formula & symmetry & system & functional & remark & result & observed \\
\hline
Ca$_{2}$Pd$_{6}$GeB & R-3m & - & r2SCAN meta-GGA & - & V$_{zz}$(B) -0.06 ×10²¹ V/m²; B-site field-gradient asymmetry parameter 0.00; absolute value of the nuclear quadrupole coupling constant of boron 0.055 MHz; highest ν$_{NQR}$(B) 0.028 MHz & - \\
RbKPuBr6 & Cc & - & r2SCAN+U & - & volume magnetization μ$_{0M}$ 0.14 T & - \\
beta-WO$_{3}$ & Pbcn & +2.4% uniaxial deformation along [001] & HSE06 hybrid DFT & - & unit-cell parameter a 7.714 angstrom; b lattice parameter 7.452 angstrom; lattice constant c 7.737 angstrom; ρ$_{calc}$ 6.924 g/cm3; avg. NN distance r$_{NN}$ 1.783 angstrom; d$_{min}$(W–first shell) 1.758 angstrom & unstrained WO3 (orthorhombic, Pbcn): density = 7160 kg/m³ (298 K) \\
barium copper sulfide (BaCu$_{2}$S$_{2}$) & I4/mmm & - & r2SCAN meta-GGA & - & maximum polar-mode LO frequency ω$_{LO}$ 232 1/cm & - \\
manganese indium iodide (MnIn$_{2}$I$_{4}$) & P2$_{1}$/m & - & r2SCAN+U+rVV10 & - & occupied I 5p band centre relative to the VBM -2.22 eV & - \\
ZnGeN$_{2}$ (120) covered by LaZn$_{5}$ (10-10) & - & - & r2SCAN+rVV10 & this method failed a lab check: work of separation & work of separation (WoS) 2.88 J/m^2 & - \\
tantalum niobium carbide (TaNb$_{5}$C$_{6}$) & C2/m & - & r2SCAN, for the best-conducting or the mean polarisation & above a zero of ε1 at 2.36 eV that is too damped to count & lowest plasmon excitation energy (polarization-averaged or polarized along the best-conducting direction) 18.01 eV & - \\
cadmium mercury selenide (Cd$_{2}$HgSe$_{3}$) & R3 & - & HISS & - & calculated largest gap near E$_{F}$ 1.293 eV; calculated energy of the lowest unoccupied state relative to the highest occupied state 1.293 eV & - \\
silver scandium hafnium sulfide (AgScHfS$_{4}$) & Imma & - & HSE06 with spin–orbit coupling & - & intrinsic conductivity per unit relaxation time (σ/τ) at T = 900 K 0.00036 ×10¹⁸ per Ω m s & - \\
InVI4 & C2/m & - & r2SCAN+U+rVV10 & - & size of the spin moment per indium atom with spin-orbit interaction included 0.17 μ_B; size of the spin moment per vanadium atom with spin-orbit interaction included 2.64 μ_B; net spin magnetisation including spin-orbit coupling 2.35 μB per formula unit & - \\
rock-salt ScN & Fm-3m & +4.5% [111] uniaxial strain, lateral dimensions fixed & SOGGA & - & minimum optical phonon frequency ω$_{min}$ at the Γ point (imaginary modes negative) 262.6 1/cm & - \\
CsNa2YCl6 & R3 & - & DFT (PBEsol) & - & static dielectric constant 6.6 & - \\
intermetallic Mn$_{24}$Co$_{5}$ & P1 & - & r2SCAN meta-GGA & - & net magnetization 0.00 μ_B/atom & - \\
RbBS$_{3}$(001) & P2$_{1}$/c & film thickness 5.6 Å & MACE-MPA-0+D3(BJ) (machine-learned potential) & - & surface energy per unit area 0.44 J/m^2 & - \\
intermetallic ScPtCd & I4mm & - & PET-OMat-S (machine-learned potential) & - & volume per atom 19.0 A^3/atom & - \\
intermetallic Sc$_{2}$Pt$_{2}$Au & P4/mbm & - & r2SCAN meta-GGA & - & formation energy per atom -1.12 eV per atom & - \\
Ba2CePaN4 & P2/m & - & r2SCAN meta-GGA & - & μ_Ce 0.17 μ_B & - \\
sodium silver fluoride (NaAg$_{2}$F$_{3}$) & Pmmn & - & r2SCAN meta-GGA & - & r2SCAN gap without SOC 0.81 eV & - \\
strontium tin lead oxide (Sr$_{8}$SnPbO$_{12}$) & R-3 & +1% uniaxial deformation along [11-20] & r2SCAN meta-GGA & - & optical transition energy (median) 8.663 eV; E(ε) − E(0) 0.445 meV/atom; longitudinal stress in uniaxial tension (+) or compression (−) 1.020 GPa & - \\
F-43m GaAs(110) on F-43m GaP(110) & - & - & r2SCAN+rVV10 with dielectric-dependent hybrid r2SCAN band edges & - & VBO (GaAs relative to GaP) 0.58 eV & - \\
gallium aluminum nitride (GaAlN$_{2}$) & P3m1 & - & r2SCAN meta-GGA & signs depend on the cell's orientation & d22 coefficient for second-harmonic generation 1.45 pm/V; d31 coefficient for second-harmonic generation -0.61 pm/V; d33 coefficient for second-harmonic generation -0.40 pm/V & - \\
palladium titanium sulfide (PdTi$_{5}$S$_{10}$) & P-1 & - & r2SCAN meta-GGA & - & volume per atom 18.8 A^3/atom & - \\
VAlB & Cmcm & - & r2SCAN meta-GGA & - & imaginary part of the interband dielectric function at 3 eV 21; imaginary part of the interband dielectric function at 5 eV 12 & - \\
BiCd2ZrO6 & R3 & - & r2SCAN meta-GGA & - & distance between the nearest zirconium and oxygen atoms 2.06 angstrom; distance between the nearest bismuth and oxygen atoms 2.20 angstrom; distance between the nearest cadmium and oxygen atoms 2.22 angstrom & - \\
yttrium rhodium gallium antimonide (Y$_{2}$Rh$_{5}$Ga$_{2}$Sb) & P4/mbm & - & r2SCAN meta-GGA & metallic, and in good metals electrons carry most of the heat & Pugh's ductility index (B/G) 2.56; v$_{l}$ 5.04 km/s; sound velocity v$_{T}$ (shear mode) 2.55 km/s; average elastic wave velocity v$_{m}$ 2.86 km/s; Θ$_{D}$ 331 K; theoretical minimum κ$_{L}$ 0.85 W/(m K) & - \\
intermetallic Rh$_{3}$ZnAl$_{2}$ & P4/mmm & - & r2SCAN meta-GGA & metallic, and in good metals electrons carry most of the heat & Pugh's ductility index (B/G) 1.87; v$_{l}$ 6.32 km/s; sound velocity v$_{T}$ (shear mode) 3.53 km/s; average elastic wave velocity v$_{m}$ 3.93 km/s; Θ$_{D}$ 495 K; theoretical minimum κ$_{L}$ 1.3 W/(m K) & - \\
La6As5 & C2/m & - & r2SCAN+rVV10 & - & 5d-projected electron count per La site in the occupied bands 2.0; 4f-projected electron count per La site in the occupied bands 0.1; centroid of the occupied La 4f PDOS (E$_{F}$ = 0) -2.06 eV; 4s-projected electron count per As site in the occupied bands 1.5; centroid of the occupied As 4s PDOS (E$_{F}$ = 0) -10.36 eV; 4p-projected electron count per As site in the occupied bands 3.8 & - \\
lithium uranium nitride (Li$_{12}$UN$_{6}$) & R-3 & - & r2SCAN shifted to the HSE06 gap & - & refractive index extrapolated to infinite wavelength 2.25; ε$_{∞}$ 5.07; index of refraction n for 589 nm light 2.40; birefringence in the long-wavelength limit 0.042; optical birefringence at 589 nm 0.050; Abbe number 9.9 & - \\
lead mercury tin selenide (Pb$_{2}$HgSnSe$_{4}$) & P2/m & - & mBEEF & - & electronic DOS in a window of about ±0.2 eV centered on the Fermi energy 0.128 states/eV per atom & - \\
C$_{9}$H$_{10}$Cl$_{2}$CuN$_{2}$ & P-1 & - & r2SCAN+rVV10 & - & 2p-projected electron count per C site in the occupied bands 2.8; occupied C 2p band centre relative to the VBM -4.79 eV; 3p-projected electron count per Cl site in the occupied bands 5.6; occupied Cl 3p band centre relative to the VBM -1.36 eV & - \\
Gd$_{2}$SiO$_{4}$Te & Pbcm & - & r2SCAN meta-GGA & - & size of the spin moment per gadolinium atom with spin-orbit interaction included 6.88 μ_B & - \\
AuAsO$_{4}$ & C2/c & - & r2SCAN meta-GGA & doubtful: two programs disagree under PBEsol & formation energy per atom -0.83 eV per atom & - \\